First-principles data

When SrNb2V2O11 [Cm] is calculated with r²SCAN, the refractive indices for light polarised (at θ = 1° from z and φ = 180° from x) is 2.014, the refractive indices for light polarised (at θ = 89° from z and φ = 0° from x) is 2.182 and the refractive indices for light polarised (along b) is 2.189. When La2ZnTi3O10 [I-4m2] is calculated with r²SCAN, the refractive indices for light polarised (across c) is 2.322 and the refractive indices for light polarised (along c) is 2.248. When Rb2TeSe2 [Cmc21] is calculated with r²SCAN, the refractive indices for light polarised (along a) is 2.894, the refractive indices for light polarised (along b) is 1.908 and the refractive indices for light polarised (along c) is 2.679. We ran r²SCAN on Cu₂MoSe₄ (copper molybdenum selenide) [I4̄2m] and found that its refractive indices for light polarised (across c) is 2.994 and its refractive indices for light polarised (along c) is 2.596. When bulk Janus 3R-molybdenum sulfide selenide is calculated with r2SCAN and r2SCAN+rVV10, the refractive indices for light polarised (across c) is 3.955 and the refractive indices for light polarised (along c) is 2.551. We ran r²SCAN on HfZrON2 [I4mm] and found that its refractive indices for light polarised (across c) is 2.381 and its refractive indices for light polarised (along c) is 2.005. We ran r2SCAN and r2SCAN+rVV10 on Ge2P2S6 [Pc] and found that its refractive indices for light polarised (at θ = 23° from z and φ = 0° from x) is 2.405, its refractive indices for light polarised (along b) is 2.456 and its refractive indices for light polarised (at θ = 67° from z and φ = 180° from x) is 2.681. We ran r²SCAN on As1 Ru1 Sb1 [Pmn2₁] and found that its refractive indices for light polarised (along a) is 4.236, its refractive indices for light polarised (along b) is 4.569 and its refractive indices for light polarised (along c) is 4.995. We ran r²SCAN on RbAs [P212121] and found that its refractive indices for light polarised (along a) is 3.045, its refractive indices for light polarised (along b) is 2.242 and its refractive indices for light polarised (along c) is 2.233. We ran r2SCAN and r2SCAN+rVV10 on ordered ZnTe₀.₅Se₀.₅ [I4̄2d] and found that its refractive indices for light polarised (across c) is 2.678 and its refractive indices for light polarised (along c) is 2.686. When Ag1 Se1 Te1 Y1 [P2₁] is calculated with r2SCAN and r2SCAN+rVV10, the refractive indices for light polarised (at θ = 88° from z and φ = 180° from x) is 2.912, the refractive indices for light polarised (at θ = 2° from z and φ = 0° from x) is 3.023 and the refractive indices for light polarised (along b) is 3.051. We ran r²SCAN on MgAl₂Te₄ (magnesium aluminum telluride) [I4̄] and found that its refractive indices for light polarised (across c) is 2.507 and its refractive indices for light polarised (along c) is 2.547. We ran r²SCAN on SnH₅C₂PO₃ [Cc] and found that its refractive indices for light polarised (along b) is 1.690, its refractive indices for light polarised (at θ = 54° from z and φ = 180° from x) is 1.727 and its refractive indices for light polarised (at θ = 36° from z and φ = 0° from x) is 1.746. We ran r²SCAN on Ag2 Ba2 F2 Se1 Te1 [P4mm] and found that its refractive indices for light polarised (across c) is 2.411 and its refractive indices for light polarised (along c) is 2.120. When Mg2CdZn2Te5 [I-4m2] is calculated with r2SCAN and r2SCAN+rVV10, the refractive indices for light polarised (across c) is 2.557 and the refractive indices for light polarised (along c) is 2.517. We ran r²SCAN on Ba2 Se5 Si1 [Cm] and found that its refractive indices for light polarised (at θ = 69° from z and φ = 180° from x) is 2.313, its refractive indices for light polarised (along b) is 2.380 and its refractive indices for light polarised (at θ = 21° from z and φ = 0° from x) is 2.420. When YAlSe₃ (yttrium aluminum selenide) [Ama2] is calculated with r2SCAN and r2SCAN+rVV10, the refractive indices for light polarised (along a) is 2.378, the refractive indices for light polarised (along b) is 2.094 and the refractive indices for light polarised (along c) is 2.378. We ran r²SCAN on W3MoSe2S6 [P-6m2] and found that its refractive indices for light polarised (across c) is 3.749 and its refractive indices for light polarised (along c) is 2.403. When K2SrP4O12 [I-4] is calculated with r²SCAN, the refractive indices for light polarised (across c) is 1.538 and the refractive indices for light polarised (along c) is 1.518. In the lab, BaBe2Si2O7 (barylite, orthorhombic) shows a refractive index of 1.7 (at 589 nm, single value). We ran r²SCAN on barylite-1O (BaBe₂Si₂O₇) and found that its refractive indices for light polarised (along a) is 1.697, its refractive indices for light polarised (along b) is 1.708 and its refractive indices for light polarised (along c) is 1.704. We ran r²SCAN on MgGaAlO4 [P4122] and found that its refractive indices for light polarised (across c) is 1.799 and its refractive indices for light polarised (along c) is 1.798. When ordered In₀.₂Al₀.₈Sb [Imm2] is calculated with r²SCAN, the refractive indices for light polarised (along a) is 3.286, the refractive indices for light polarised (along b) is 3.296 and the refractive indices for light polarised (along c) is 3.288. When Y(HCO2)3 [R3m] is calculated with r²SCAN, the refractive indices for light polarised (across c) is 1.724 and the refractive indices for light polarised (along c) is 1.712.